First-principles data

* Sr3GaN3 [P6_3/m, #176], absolute temperature 600 K: DFT (r2SCAN) frequency below which heat is carried (50%) 54 cm-1, frequency below which heat is carried (90%) 125 cm-1
* CrFeRh6 [P4/mmm]: DFT (r2SCAN) states at the Fermi level 0.81 per eV per atom
* Nb3SiB [Cmcm, #63]: DFT (r2SCAN) nearest neighbours (Nb–B) 2.20 Å, nearest neighbours (Nb–Si) 2.60 Å
* CaSi2 [P63mc]: DFT (r2SCAN) nearest neighbours (Si–Si) 2.41 Å, nearest neighbours (Ca–Si) 3.00 Å
* ordered Ga0.25In0.75As [P2/m, #10]: DFT (r2SCAN) density 6.652 g/cm³, mean distance to the nearest neighbour 2.759 Å, lattice constant a 6.700 Å, lattice constant b 3.905 Å, lattice constant c 6.811 Å, β of the conventional cell 90.25 °
* KAcPo2 [R-3m, #166]: r²SCAN+rVV10 electrons per atom (filled shells, K 3p) 6.0, band centre from the valence band top (filled shells, K 3p) -13.62 eV, electrons per atom (filled shells, Ac 6d) 1.8, band centre from the valence band top (filled shells, Ac 6d) -2.04 eV, electrons per atom (filled shells, Ac 5f) 0.4, band centre from the valence band top (filled shells, Ac 5f) -1.68 eV
* YCo3C [Pm-3m, #221]: DFT (r2SCAN) colour CIELAB (L*) 76, colour CIELAB (a*) 1, colour CIELAB (b*) 8, colour CIELAB (C*) 8
* K3I2Br [Immm, #71]: r²SCAN+rVV10 electron mass (along c) 0.35 m_e, electron mass (along b) 0.36 m_e, electron mass (along a) 0.37 m_e
* Ti4FeRh [P4/mmm, #123]: DFT (r2SCAN) shear modulus 76.3 GPa, Young's modulus 191 GPa, Poisson ratio 0.25, density 6.60 g/cm³, hydrostatic bulk modulus 129 GPa
* orthorhombic antimony sulfide: r²SCAN+rVV10 elastic constant (C44) 31.8 GPa, elastic constant (C55) 13.5 GPa, elastic constant (C66) 9.0 GPa
* Na4Ag [I4_1/a, #88]: DFT (r2SCAN) field gradient Vzz (Na) 0.44 ×10²¹ V/m², field gradient's asymmetry (Na) 0.60, quadrupole coupling size (Na) 1.10 MHz, highest NQR line (Na) 0.582 MHz, field gradient Vzz (Ag) -0.32 ×10²¹ V/m², field gradient's asymmetry (Ag) 0.00
* LaMgIn6 [P4/mmm, #123]: DFT (r2SCAN) unscreened plasma energy of free electrons 5.90 eV, lowest plasmon 11.49 eV, plasmonic quality −ε1/ε2 at 633 nm 1.4, sunlight absorbed by an opaque piece 20 %, daylight through a 10 nm film 20 %, width of hyperbolic range 0.00 eV
* YMnCoC2 [I-4m2, #119]: DFT (r2SCAN) interband ε2 (3 eV) 11, interband ε2 (5 eV) 9.2
* V4O5F7 [P1]: r²SCAN+U bulk over shear modulus 0.70, longitudinal sound speed 5.33 km/s, transverse sound speed 3.73 km/s, mean sound speed 4.05 km/s, Debye temperature 522 K, minimum lattice thermal conductivity 1.3 W/(m K)
* LuBrI2 [P2_1/m, #11], biaxial ε_∥ = -0.75%, (010) plane: rVV10 energy relative to the unstrained cell 0.249 meV/atom, mean in-plane stress, positive in tension -0.224 GPa
* Ac2SeTeH2 [P-3m1]: DFT-PBEsol volume 22.7 Å³ per atom
* KInP2 [P2_1, #4]: ensemble Monte Carlo (on r²SCAN's valleys corrected by HSE06) (remark: with couplings borrowed from higher states) drift velocity of electrons at 100 kV/cm 0.61 10⁷ cm/s
* Ac4P3S [Cmmm, #65]: r²SCAN+rVV10 bulk modulus 74 GPa
* AgIn2PSe2 [I-4m2, #119]: G0W0 with spin-orbit coupling calculated band gap 0.77 eV
* AgTeO2(NO3) [Pbcn, #60], (100)-oriented surface, terminated by O over O and AgTeON: DFT (r2SCAN) surface energy 0.30 J/m²
* Cs2SrYbAs2 [P-4m2, #115]: r²SCAN+rVV10 field gradient Vzz (Cs) -2.82 ×10²¹ V/m², field gradient's asymmetry (Cs) 0.03, quadrupole coupling size (Cs) 0.234 MHz, highest NQR line (Cs) 0.050 MHz, field gradient Vzz (Sr) 4.67 ×10²¹ V/m², field gradient's asymmetry (Sr) 0.00
* U2Co2In [P4/mbm, #127]: DFT (r2SCAN) magnetisation 0.39 T, spin polarisation at Fermi level 39 %
* Cs2SeN2 [R-3m, #166]: BEEF-vdW formation energy -0.71 eV per atom
* α-AlF3 [R-3c], S on F's site: r²SCAN with HSE06 band edges (remark: further charges may be stable) transition level above valence band (+1/0) 3.67 eV, transition level below conduction band (+1/0) 6.84 eV
* melt-quenched amorphous Ti0.89Ta0.11O2.055: r²SCAN+rVV10 (remark: a learned potential made the glass; this method failed its lab check; its conductivities tend to be low) Allen-Feldman thermal conductivity (600 K) 1.31 W/(m K)
* Rb2PtTe2 [Immm], electrons: HSE06 + spin-orbit coupling Seebeck coefficient at 900 K (doping 1e+18 per cm³) -687 μV/K, Seebeck coefficient at 900 K (doping 1e+19 per cm³) -489 μV/K, Seebeck coefficient at 900 K (doping 1e+20 per cm³) -291 μV/K, Seebeck coefficient at 900 K (doping 1e+21 per cm³) -101 μV/K
* Co2GaSb(001) [C2/m, #12]: DFT (r2SCAN) adsorption energy of whole CH4 in r2SCAN -0.55 eV
* TiTaO3N [P212121]: r²SCANh formation energy -2.72 eV per atom
* Hg3CdS4 [P-43m], on the lattice of Hg3ZnS4: DFT (r2SCAN) mean distance to the nearest neighbour 2.498 Å, mean distance from the Cd site to its 4 nearest neighbours 2.490 Å
* dolomite CaMg(CO3)2 [R-3], element: C: r²SCAN-L mean shielding of ¹³C 10.2 ppm, spread of ¹³C's shielding between its sites 0 ppm
* TiGeO4 [I-4m2, #119], p-type conduction: r²SCAN + spin-orbit coupling Seebeck coefficient at 600 K (doping 1e+18 per cm³) 796 μV/K, Seebeck coefficient at 600 K (doping 1e+19 per cm³) 598 μV/K, Seebeck coefficient at 600 K (doping 1e+20 per cm³) 402 μV/K, Seebeck coefficient at 600 K (doping 1e+21 per cm³) 225 μV/K
* Fe2AuAl3(101) [P4/mmm, #123], terminated by Al over AuAl: DFT (r2SCAN) work function 3.99 eV